Crystal & Symmetry & Theory & Result \\
\hline
Al3BO6 & P21 & r2SCAN & cell volume V 164.8 Å³; number of formula units Z 2 \\
S3Se2TeTi3 & R3 & r²SCAN+D3(BJ) & cell volume V (hexagonal axes, Z = 3) 580.4 Å³ \\
ZnCN2 & P63/mmc & PBEsol & cell volume V 84.20 Å³; number of formula units Z 2; volume per atom 10.53 Å³ \\
Cu2HgS2Se2Sn & Fmm2 & PBEsol & cell volume V (32 atoms) 718.4 Å³ \\
Pb2ScNbO6 & P4/mmm & BEEF-vdW & cell volume V (Z = 1) 138.9 Å³ \\
cubic perovskite O3PbSn & - & MACE-MPA-0 (machine-learned potential) & cell volume V 69.93 Å³; number of formula units Z 1 \\
GaIn6Sb7 & R3m & PBEsol & cell volume V (hexagonal axes, 42 atoms) 1419 Å³ \\
Sc6AlN7 & I4/mmm & HSE06 & cell volume V (28 atoms) 306.3 Å³ \\